First-principles data

Within r2SCAN+SOC, FeOCl [Pmmn] is found to have an orbital moments (spins along a, Cl) of 0.003 μB.
Within r2SCAN+SOC, intermetallic Ti6Mn5Ru [Immm] is found to have an orbital moments (spins along a, Ru) of 0.012 μB and an orbital moments (spins along b, Ru) of 0.012 μB.